ε-TiO ((0001) in-plane biaxial strain of -0.75%) was studied in DFT-r2SCAN, where its D(E) averaged from about 0.2 eV below to about 0.2 eV above EF equals 0.104 states/eV per atom, its strain energy per atom equals 1.703 meV per atom and its average of the two in-plane principal stresses (tension taken as positive) equals -3.622 GPa.

Within DFT-PBEsol, tetragonal C2 N3 Nb2 Ti3(001) [#139] (10.8 Å thick layer) is found to have a calculated Eg of 0.0 eV.